crystal; symmetry; measured; theory; remark; result
Br4CdInNa; Pnma, #62; -; r2SCAN meta-GGA; -; "D_calc 4.48 g/cm^3; energy above the convex hull of competing phases 12 meV atom⁻¹; E_coh 2.59 eV atom⁻¹"
N2TlY3; P6_3/mmc, #194; -; HSE06 hybrid DFT; -; "D_calc 7.33 g/cm^3; energy above the convex hull of competing phases 19 meV atom⁻¹"
Mo2O6V; P4_2/mnm, #136; -; r2SCAN meta-GGA; -; "D_calc 5.89 g/cm^3; energy above the convex hull of competing phases 29 meV atom⁻¹; E_coh 5.91 eV atom⁻¹"
Ba2Ga2O5; Pbca, #61; -; r2SCAN meta-GGA; -; "D_calc 5.73 g/cm^3; energy above the convex hull of competing phases 27 meV atom⁻¹; E_coh 5.20 eV atom⁻¹"
Mg4MnTaN6; C2; -; r2SCAN meta-GGA; -; "D_calc 5.81 g/cm^3; energy above the convex hull of competing phases 87 meV atom⁻¹; E_coh 4.88 eV atom⁻¹; total density of states (TDOS) at E_F 0.35 per eV per atom"
α-Bi2O2(SeO3); Aem2; -; r2SCAN+rVV10; -; "D_calc 7.61 g/cm^3; energy above the convex hull of competing phases -52 meV atom⁻¹; E_coh 4.01 eV atom⁻¹"
Al8BO28V7; P1, #1; -; HSE06 hybrid DFT; -; "D_calc 3.40 g/cm^3; energy above the convex hull of competing phases 86 meV atom⁻¹"
Mn2Fe3Co7Ga2; R-3m; -; r2SCAN meta-GGA; -; "D_calc 8.59 g/cm^3; energy above the convex hull of competing phases 7 meV atom⁻¹; E_coh 4.46 eV atom⁻¹; total density of states (TDOS) at E_F 0.44 per eV per atom"
CuMg3Rh2; Cmmm, #65; -; r2SCAN meta-GGA; -; "D_calc 6.41 g/cm^3; energy above the convex hull of competing phases -10 meV atom⁻¹; E_coh 3.72 eV atom⁻¹; total density of states (TDOS) at E_F 0.19 per eV per atom"
amorphous Si92Ba8 oxynitride with 66% N; -; -; r2SCAN+rVV10; a learned potential made the glass; "material density 3.110 g/cm^3; tensile modulus 154.000 GPa; mean cationic coordination number ⟨CN⟩ 4.332; mean bond distance 1.900 Å; per-atom formation energy -1.658 eV atom⁻¹"
C (carbon); I4/mmm, #139; C (phase not stated): density = 3.52 g/cm³ (denser of two forms listed); r2SCAN+D3(BJ); -; "D_calc 2.751 g/cm^3; nearest-neighbor distance averaged over all atoms 1.485 Å; lattice parameter a 1.793 Å; unit-cell parameter c 9.023 Å; mean first-shell distance at the C site 1.485 Å"
NiO6SiY2; Pnma, #62; -; r2SCAN+U; -; "D_calc 4.75 g/cm^3; energy above the convex hull of competing phases 107 meV atom⁻¹"
glassy Ni0.77N0.23; -; -; r2SCAN meta-GGA; a learned potential made the glass; "material density 7.849 g/cm^3; average number of nearest neighbors per atom 10.417; mean bond distance 2.395 Å; per-atom formation energy 0.153 eV atom⁻¹"
Sc3Se; Cmcm; -; r2SCAN+rVV10; -; "D_calc 4.21 g/cm^3; energy above the convex hull of competing phases 18 meV atom⁻¹; E_coh 4.75 eV atom⁻¹; total density of states (TDOS) at E_F 0.60 per eV per atom"
Ni2RuIrAl4; R-3m; -; r2SCAN meta-GGA; -; "D_calc 8.51 g/cm^3; hydrostatic bulk modulus 198 GPa"
SSbSrTh; P4/nmm, #129; -; r2SCAN+rVV10; -; "D_calc 6.56 g/cm^3; energy above the convex hull of competing phases 64 meV atom⁻¹; E_coh 5.27 eV atom⁻¹; total density of states (TDOS) at E_F 0.31 per eV per atom"
ordered HfSi0.5Ge0.5; Amm2, #38; -; r2SCAN meta-GGA; -; "D_calc 10.89 g/cm^3; nearest-neighbor distance averaged over all atoms 2.598 Å; lattice parameter a 3.771 Å; b lattice parameter 3.736 Å; unit-cell parameter c 9.905 Å; average distance from the Hf site to its 7 nearest neighbors 2.779 Å"
BLa7; Cmcm, #63; -; r2SCAN meta-GGA; -; "D_calc 6.07 g/cm^3; E_coh 4.27 eV atom⁻¹; total density of states (TDOS) at E_F 0.93 per eV per atom"
zircon-type hafnium(IV) silicate; -; density = 7 g/cm³ (tetragonal, 298 K); r2SCAN meta-GGA; -; "D_calc 6.97 g/cm^3; energy above the convex hull of competing phases -41 meV atom⁻¹; E_coh 7.19 eV atom⁻¹"
amorphous Fe82Nb18; -; -; r2SCAN meta-GGA; a learned potential made the glass; material density 7.93 g/cm^3
NdAlBi2; P-1; -; r2SCAN+rVV10; -; "D_calc 8.78 g/cm^3; energy above the convex hull of competing phases 43 meV atom⁻¹; total density of states (TDOS) at E_F 0.33 per eV per atom"
P6Re2V3W; P-31m, #162; -; r2SCAN meta-GGA; -; "D_calc 9.106 g/cm^3; nearest-neighbor distance averaged over all atoms 2.389 Å; lattice parameter a 5.488 Å; unit-cell parameter c 6.256 Å; W–neighbour distance averaged over the 6 closest atoms 2.444 Å; Re–neighbour distance averaged over the 6 closest atoms 2.438 Å"
AgCuHgS4Si; I-4, #82; -; r2SCAN+rVV10; -; "D_calc 5.38 g/cm^3; energy above the convex hull of competing phases 6 meV atom⁻¹; E_coh 3.60 eV atom⁻¹"
Sr2PdScO6; P21/c; -; r2SCAN meta-GGA; -; D_calc 5.54 g/cm^3
Cl6CuFe2; Cc, #9; -; r2SCAN+U+rVV10; -; "D_calc 3.00 g/cm^3; energy above the convex hull of competing phases 100 meV atom⁻¹"
TmMn4Si2; P42/mnm; -; r2SCAN meta-GGA; -; "D_calc 6.77 g/cm^3; energy above the convex hull of competing phases -19 meV atom⁻¹; total density of states (TDOS) at E_F 0.48 per eV per atom"
ZrW2N4; C2/m; -; r2SCAN+rVV10; -; "D_calc 10.42 g/cm^3; E_coh 6.86 eV atom⁻¹"
Hf(CN2)2; Pbcn; -; r2SCAN+rVV10; -; "D_calc 4.10 g/cm^3; energy above the convex hull of competing phases 46 meV atom⁻¹; E_coh 6.54 eV atom⁻¹"
BaRu6Sb2Sc8Sr; P4mm, #99; -; r2SCAN meta-GGA; -; "D_calc 6.14 g/cm^3; energy above the convex hull of competing phases 2 meV atom⁻¹; E_coh 5.15 eV atom⁻¹; total density of states (TDOS) at E_F 0.45 per eV per atom"
Bi4ClI3Se4; Pm, #6; -; r2SCAN meta-GGA; -; "D_calc 6.369 g/cm^3; nearest-neighbor distance averaged over all atoms 2.862 Å; lattice parameter a 8.825 Å; b lattice parameter 4.213 Å; unit-cell parameter c 11.00 Å; lattice angle β of the conventional cell 91.91 deg"
Ti9Re7Ni2; Cmmm; -; r2SCAN meta-GGA; -; "D_calc 11.65 g/cm^3; energy above the convex hull of competing phases 22 meV atom⁻¹; E_coh 6.24 eV atom⁻¹; total density of states (TDOS) at E_F 0.60 per eV per atom"
FeRuY2; I4/mmm, #139; -; r2SCAN meta-GGA; -; "D_calc 6.76 g/cm^3; energy above the convex hull of competing phases 199 meV atom⁻¹; E_coh 4.85 eV atom⁻¹; total density of states (TDOS) at E_F 0.43 per eV per atom"